formula	space group	system	functional	remark	result	measured
rhombohedral MgIr3Si7	R-3c	-	r²SCAN	-	E above hull 1 meV per atom; cohesive energy 5.60 eV atom⁻¹; total density of states (TDOS) at E_F 0.26 per eV per atom; bare Sommerfeld coefficient 6.8 mJ/(mol K²); calculated density 8.14 g/cc; formation energy with SOC -0.521 eV atom⁻¹	-
rhombohedral WCo3	R-3m	-	PBEsol+DMFT	-	Sommerfeld coefficient γ 16.708 mJ/(mol K²)	-
MgPd3Ga2	P-3m1	-	r²SCAN	-	E above hull 24 meV per atom; cohesive energy 3.95 eV atom⁻¹; total density of states (TDOS) at E_F 0.36 per eV per atom; bare Sommerfeld coefficient 5.04 mJ/(mol K²); calculated density 9.04 g/cc	-
CrSi2-type niobium digermanide (NbGe2)	-	-	PET-MAD, by thermodynamic integration	-	T_m (universal MLIP) 1752 K; uMLIP-predicted latent heat of melting 100.8 kJ/mol; volume change on melting (universal potential) 12.5 %	melting point = 1680 °C (congruent, thermal analysis)
orthorhombic SnICl	Pnma	-	r2SCAN+rVV10	-	C_v(50 K) 42.0 J/(mol K); C_v(100 K) 61.5 J/(mol K); C_v(200 K) 70.8 J/(mol K); C_v(298 K) 72.9 J/(mol K); C_v(600 K) 74.4 J/(mol K); C_v(1000 K) 74.7 J/(mol K)	-
cubic ScZrRuCo (110) surface	F-43m	4.5 Å film	PBEsol+DMFT	-	Sommerfeld coefficient γ 6.864 mJ/(mol K²)	-
Ca2Al3Sn	R-3m	-	r²SCAN	-	E above hull 32 meV per atom; cohesive energy 3.43 eV atom⁻¹; total density of states (TDOS) at E_F 0.39 per eV per atom; bare Sommerfeld coefficient 5.58 mJ/(mol K²); calculated density 3.43 g/cc; formation energy with SOC -0.400 eV atom⁻¹	-
Fe3Ni13	Amm2	-	r²SCAN	-	E above hull 75 meV per atom; cohesive energy 4.68 eV atom⁻¹; total density of states (TDOS) at E_F 0.93 per eV per atom; bare Sommerfeld coefficient 34.9 mJ/(mol K²); calculated density 8.96 g/cc	-
tetragonal SrNiGe3	I4mm	-	PBEsol+DMFT	-	Sommerfeld coefficient γ 4.600 mJ/(mol K²)	-
monoclinic Ti8AlGe2	C2/m	-	r²SCAN	-	E above hull 77 meV per atom; cohesive energy 4.84 eV atom⁻¹; total density of states (TDOS) at E_F 0.59 per eV per atom; bare Sommerfeld coefficient 15.3 mJ/(mol K²); calculated density 5.05 g/cc	-
tetragonal Ba2SrFe2O6	I4/mmm	-	r2SCAN+U	-	C_v(50 K) 43 J/(mol K); C_v(100 K) 113 J/(mol K); C_v(200 K) 197 J/(mol K); C_v(298 K) 232 J/(mol K); C_v(600 K) 262 J/(mol K); C_v(1000 K) 270 J/(mol K)	-
orthorhombic AuF4	Fdd2	-	r²SCAN	-	C_v(50 K) 30.0 J/(mol K); C_v(100 K) 58.5 J/(mol K); C_v(200 K) 89.5 J/(mol K); C_v(298 K) 104.5 J/(mol K); C_v(600 K) 118.5 J/(mol K); C_v(1000 K) 122.5 J/(mol K)	-
tetragonal CaRhIrSn2	P4/nmm	-	r²SCAN	-	E above hull 11 meV per atom; cohesive energy 4.83 eV atom⁻¹; total density of states (TDOS) at E_F 0.44 per eV per atom; bare Sommerfeld coefficient 5.15 mJ/(mol K²); calculated density 8.87 g/cc; formation energy with SOC -0.585 eV atom⁻¹	-
orthorhombic La2Ga3Si	Pmm2	-	r²SCAN	-	E above hull 0.0 meV per atom; cohesive energy 4.34 eV atom⁻¹; total density of states (TDOS) at E_F 0.38 per eV per atom; bare Sommerfeld coefficient 5.34 mJ/(mol K²); calculated density 6.16 g/cc	-
orthorhombic RbBa2BiO5	Immm	-	r²SCAN	-	C_v(50 K) 64.8 J/(mol K); C_v(100 K) 119.7 J/(mol K); C_v(200 K) 174.6 J/(mol K); C_v(298 K) 197.1 J/(mol K); C_v(600 K) 216.9 J/(mol K); C_v(1000 K) 221.4 J/(mol K)	-
orthorhombic Ho2HfS5	Pnma	-	r²SCAN	-	S_vib at 50 K 24.0 J/(mol K); S_vib at 100 K 76.8 J/(mol K); S_vib at 200 K 173.6 J/(mol K); S_vib at 298 K 243.2 J/(mol K); S_vib at 600 K 376.0 J/(mol K); S_vib at 1000 K 476.8 J/(mol K)	-
cubic Zr2FeCu	Fm-3m	-	r²SCAN	-	E above hull 89 meV per atom; cohesive energy 5.06 eV atom⁻¹; total density of states (TDOS) at E_F 0.74 per eV per atom; bare Sommerfeld coefficient 6.96 mJ/(mol K²); calculated density 7.39 g/cc	-
orthorhombic InTa2Se2S2	Imm2	-	r²SCAN	-	E above hull 10 meV per atom; cohesive energy 5.16 eV atom⁻¹; total density of states (TDOS) at E_F 0.34 per eV per atom; bare Sommerfeld coefficient 5.53 mJ/(mol K²); calculated density 7.17 g/cc; formation energy with SOC -0.973 eV atom⁻¹	-
rhombohedral Na4PaHf3S8	R-3m	-	r²SCAN	-	E above hull 53 meV per atom; cohesive energy 5.01 eV atom⁻¹; total density of states (TDOS) at E_F 0.30 per eV per atom; bare Sommerfeld coefficient 11.2 mJ/(mol K²); calculated density 5.74 g/cc; formation energy with SOC -1.673 eV atom⁻¹	-
tetragonal Ba4AuIn3	P4/mmm	-	r²SCAN	-	E above hull 62 meV per atom; cohesive energy 2.92 eV atom⁻¹; total density of states (TDOS) at E_F 0.66 per eV per atom; bare Sommerfeld coefficient 12.32 mJ/(mol K²); calculated density 6.13 g/cc; formation energy with SOC -0.568 eV atom⁻¹	-
hexagonal SrCuGe	P-6m2	-	r²SCAN	-	E above hull 21 meV per atom; cohesive energy 3.65 eV atom⁻¹; total density of states (TDOS) at E_F 0.59 per eV per atom; bare Sommerfeld coefficient 4.14 mJ/(mol K²); calculated density 5.31 g/cc	-
orthorhombic MgBeO2	Pna21	-	r²SCAN	-	S_vib at 50 K 1.2 J/(mol K); S_vib at 100 K 6.4 J/(mol K); S_vib at 200 K 24.4 J/(mol K); S_vib at 298 K 45.2 J/(mol K); S_vib at 600 K 98.8 J/(mol K); S_vib at 1000 K 145.6 J/(mol K)	-
Sc4MgNi5	P4/mmm	-	r²SCAN	-	E above hull 31 meV per atom; cohesive energy 4.51 eV atom⁻¹; total density of states (TDOS) at E_F 0.57 per eV per atom; bare Sommerfeld coefficient 13.3 mJ/(mol K²); calculated density 5.42 g/cc	-
hexagonal Ti2Ge	P-62m	-	PBEsol+DMFT at 600 K with a fixed double counting	-	smaller of the magnetic-ion shares of the valence and conduction band edge states in DMFT, taken as 0 when no gap exists or a wide band sets it 0.00 %; electronic heat capacity coefficient by DMFT 4.56 mJ/(mol K²)	-
Sc2CoPd	P4/mmm	-	r²SCAN	-	E above hull 31 meV per atom; cohesive energy 4.83 eV atom⁻¹; total density of states (TDOS) at E_F 0.48 per eV per atom; bare Sommerfeld coefficient 4.48 mJ/(mol K²); calculated density 6.27 g/cc	-
orthorhombic Co6Ni5Pt	Immm	-	r²SCAN	-	E above hull 23 meV per atom; cohesive energy 4.81 eV atom⁻¹; total density of states (TDOS) at E_F 0.66 per eV per atom; bare Sommerfeld coefficient 18.7 mJ/(mol K²); calculated density 10.49 g/cc; formation energy with SOC -0.031 eV atom⁻¹	-
Al28.3Si7.1Ca3.9O60.6 glass	-	-	r2SCAN+rVV10	a learned potential made the glass	S_vib(300 K) 1.68 k_B per atom; E_ZPE 91.3 meV per atom	-
rhombohedral YCo2Ni	R-3m	-	r²SCAN	-	E above hull 32 meV per atom; cohesive energy 4.73 eV atom⁻¹; total density of states (TDOS) at E_F 0.50 per eV per atom; bare Sommerfeld coefficient 4.68 mJ/(mol K²); calculated density 7.65 g/cc	-
tetragonal LaCoGeSi2	I4mm	-	r²SCAN	-	E above hull 44 meV per atom; cohesive energy 4.98 eV atom⁻¹; total density of states (TDOS) at E_F 0.36 per eV per atom; bare Sommerfeld coefficient 4.25 mJ/(mol K²); calculated density 6.26 g/cc	-
SrPdCuAl	R3m	-	r²SCAN	-	E above hull 9 meV per atom; cohesive energy 3.87 eV atom⁻¹; total density of states (TDOS) at E_F 0.47 per eV per atom; bare Sommerfeld coefficient 4.40 mJ/(mol K²); calculated density 5.40 g/cc	-
tetragonal ScTi2GaC	P4/mmm	-	r²SCAN	-	E above hull 72 meV per atom; cohesive energy 5.47 eV atom⁻¹; total density of states (TDOS) at E_F 0.56 per eV per atom; bare Sommerfeld coefficient 6.60 mJ/(mol K²); calculated density 4.82 g/cc	-
monoclinic Ti3S4	C2/m	-	r²SCAN	-	E above hull 35 meV per atom; cohesive energy 5.32 eV atom⁻¹; total density of states (TDOS) at E_F 0.54 per eV per atom; bare Sommerfeld coefficient 8.89 mJ/(mol K²); calculated density 3.75 g/cc	density = 3.798 g/cm³ (monoclinic superstructure of NiAs type, powder, pycnometry)